DFT (r2SCAN) run on tetragonal Sc2RuCu2 [I4/mmm, tetragonal] finished: average atomic basin volume of scandium from Bader analysis = 10.5 Å^3, average atomic basin volume of ruthenium from Bader analysis = 23.8 Å^3, average atomic basin volume of copper from Bader analysis = 16.4 Å^3
DFT (r2SCAN) run on rhombohedral Am6ReO12 [R-3, rhombohedral] finished: average atomic basin volume of americium from Bader analysis = 17.5 Å^3, average atomic basin volume of rhenium from Bader analysis = 10.6 Å^3, average atomic basin volume of oxygen from Bader analysis = 13.4 Å^3
DFT (r2SCAN) run on CaYAgAl [F-43m] finished: average atomic basin volume of calcium from Bader analysis = 14.2 Å^3, average atomic basin volume of yttrium from Bader analysis = 18.5 Å^3, average atomic basin volume of silver from Bader analysis = 31.2 Å^3, average atomic basin volume of aluminum from Bader analysis = 34.1 Å^3
DFT (r2SCAN) run on tetragonal Mg2InGa [P4/mmm, tetragonal] finished: average atomic basin volume of magnesium from Bader analysis = 7.4 Å^3, average atomic basin volume of indium from Bader analysis = 35.0 Å^3, average atomic basin volume of gallium from Bader analysis = 32.7 Å^3